First-principles data

Calculations on the cesium molybdenum fluoride Cs3MoF6 (space group Fm-3m) with r2SCAN+U shifted to the HSE06 gap yield a long-wavelength index of refraction of 1.55, an electronic part of the relative permittivity (ε_el) of 2.41, a refractive index n (λ = 589 nm) of 1.57, an Abbe value of 59, a threshold energy for direct absorption of 1 per micrometer of 5.27 eV and a theoretical absorption threshold measured from the band-gap energy of 1.61 eV.
Calculations on a neutral O vacancy (V(O)) in bismuth tungsten oxide BiWO2 (space group R-3m) (μ_O at the O-rich limit) with r2SCAN+U yield an E_form of 3.89 eV.
Calculations on intermetallic Ba6Sr2Ir (space group Immm) with r2SCAN yield a ρ_calc of 3.80 g cm⁻³.
With MS0, we obtain for the beryllium tin zinc telluride BeSn2ZnTe4 (space group C2/m) (-3% biaxial (001) strain at constant perpendicular cell length) a D(E) averaged from about 0.2 eV below to about 0.2 eV above E_F of 0.287 states/eV per atom.
With BEEF-vdW, we obtain for BaSrTlTaO6 (space group F-43m) (remark: doubtful: the cell and its end members may not have kept one structure) an energy of mixing ΔE_mix (reference states: Sr2TlTaO6 and Ba2TlTaO6, both in space group Fm-3m) of 2.534 meV atom⁻¹.
Calculations on the indium tin telluride InSnTe2 (space group R-3m) with r2SCAN+rVV10 yield a modulus of rigidity of 17 GPa and a tensile modulus of 45 GPa.
Experiment gives Mg2SiO4 (forsterite, Pnma) a refractive index of 1.66 (at 589 nm). Calculations on Mg2SiO4 (space group P-3m1) with HSE06+BSE yield an E_B of the lowest-lying direct exciton of 0.887 eV, an optical reflectivity at a wavelength of 589 nm of 6.463 % and a refractive index n (λ = 589 nm) of 1.682.
Calculations on electron transport in cesium zinc sulfide Cs2Zn3S4 (space group Ibam) with r2SCAN + SOC yield a (PF/τ)_max (300 K, abs(S) ≥ 100 μV/K) of 5.2 ×10¹⁰ W/(m K² s) and a (PF/τ)_max (600 K, abs(S) ≥ 100 μV/K) of 19 ×10¹⁰ W/(m K² s).
With r2SCAN with HSE06 band edges, we obtain for substitutional S on the F site (S(F)) in strontium yttrium fluoride SrYF5 (space group C2/c) (Wyckoff site 4e at 0, 0.88, 0.25, growth conditions giving the lowest defect formation energy) (remark: further charges may be stable) a charge-state +3 formation energy (E_F at the VB maximum) of -6.32 eV, a charge-state +2 formation energy (E_F at the VB maximum) of -3.27 eV, a charge-state +1 formation energy (E_F at the VB maximum) of -0.68 eV, a charge-state 0 formation energy (E_F at the VB maximum) of 3.10 eV and a charge-state -1 formation energy (E_F at the VB maximum) of 7.55 eV.
With PET-OMat-S (machine-learned potential), we obtain for GaSi2Ge (space group R3m) a ΔH_f of 0.35 eV atom⁻¹.
With r2SCAN+rVV10 with HSE06 band edges, we obtain for cubic HfO2(110) deposited on orthorhombic Ca2SiO4(010) a VBO (HfO2 − Ca2SiO4) of 0.63 eV and a CBO (HfO2 − Ca2SiO4) of 0.13 eV.
With r2SCAN, we obtain for intermetallic Ti3Rh2 (space group P4/mmm) a R(450 nm) of 46 %, a R(550 nm) of 44 %, a R(633 nm) of 49 % and a R(650 nm) of 50 %.